Crystal  Space group  Case  Method  Remark  Result
rock salt-structured CaO(001) covered by Ca(111)  -  -  r2SCAN+rVV10 with HSE06 band edges  -  n-type SBH 1.34 eV
tetragonal Ca2GeSiN4  I-4, No. 82  Ge vacancy (V_Ge)  hybrid DFT (HSE06)  further charges may be stable  transition level ε(2+/4+) measured from the VBM 0.96 eV; transition level ε(2+/4+) measured down from the CBM 4.05 eV; transition level ε(3-/2+) measured from the VBM 2.08 eV; transition level ε(3-/2+) measured down from the CBM 2.93 eV; transition level ε(4-/3-) measured from the VBM 2.57 eV; transition level ε(4-/3-) measured down from the CBM 2.44 eV